Simulation summary

Task: estimate the r2SCAN result for tetragonal Cd₃Zn₂SeTe₄ [No. 119].
Answer: mean electron mass 0.10 m_e

Q: What does r2SCAN give for monoclinic LiCa₂ScSe₄ [No. 10]?
A: The mean electron mass is 0.55 m_e.

Task: estimate the r2SCAN result for cubic La₆Sb₄O₁₂Se₃ [No. 227].
Answer: mean electron mass 0.74 m_e

Task: estimate the r²SCAN+rVV10 result for tetragonal AgMg₂AlSe₄ [No. 121].
Answer: mean electron mass 0.20 m_e

Task: estimate the r²SCAN+U result for CoGaAlO4 [P4122].
Answer: mean electron mass 0.37 m_e

Task: estimate the LDA result for triclinic C₅₆H₆₂Ge₂ [No. 2].
Answer: mean electron mass 2.06 m_e

Task: estimate the mBJ result for hexagonal CsZnSb [No. 194].
Answer: mean electron mass 0.42 m_e

Task: estimate the HSE06 result for orthorhombic Mo₂WSi₆ [No. 21].
Answer: mean electron mass 0.38 m_e

Task: estimate the r²SCAN+rVV10 result for trigonal SrErInBr₆ [No. 163].
Answer: mean electron mass 1.20 m_e

Q: What does PBEsol give for monoclinic BeSnPAs [No. 9]?
A: The mean electron mass is 0.31 m_e.

Task: estimate the r2SCAN result for Cu2ScAlSe4 [I-42m].
Answer: mean electron mass 1.00 m_e

Task: estimate the r2SCAN result for KSeO4 [P-1].
Answer: mean electron mass 1.62 m_e

Task: estimate the r2SCAN result for trigonal RbK₃(SeO₃)₂ [No. 147].
Answer: mean electron mass 1.50 m_e

Q: What does r²SCAN+rVV10 give for hexagonal CsUTe₂ [No. 194]?
A: The mean electron mass is 0.51 m_e.

Q: What does r2SCAN give for rhombohedral K₂AgAl₃F₁₂ [No. 166]?
A: The mean electron mass is 0.66 m_e.

Q: What does r2SCAN give for orthorhombic PbSnS₂ [No. 38] (+2% biaxial strain in the (001) plane, other dimensions held) (remark: doubtful: the k-points may have missed a band edge, or a crossing of bands)?
A: The mean electron mass is 0.23 m_e.

Q: What does r2SCAN give for NaMnPaS4 [Imma]?
A: The mean electron mass is 9.20 m_e.

Task: estimate the r2SCAN result for triclinic Gd₃Y₁₃O₂₄ [No. 1].
Answer: mean electron mass 0.64 m_e

Q: What does r²SCAN+rVV10 give for orthorhombic Cs₄SeF₂ [No. 63]?
A: The mean electron mass is 0.44 m_e.

Q: What does LDA give for triclinic C₂H₈ClNOPb [No. 2]?
A: The mean electron mass is 2.63 m_e.

Q: What does r²SCAN+U+rVV10 give for monoclinic TlCdVBr₆ [No. 5]?
A: The mean electron mass is 7.30 m_e.

Task: estimate the r²SCAN+rVV10 result for tetragonal lithium aluminum iodide (LiAlI₄) [No. 82].
Answer: mean electron mass 0.92 m_e

Task: estimate the LAK result for tetragonal CsMg₄Bi₃ [No. 123].
Answer: mean electron mass 0.07 m_e

Q: What does r2SCAN give for monoclinic Ge(SeO₃)₂ [No. 14]?
A: The mean electron mass is 0.99 m_e.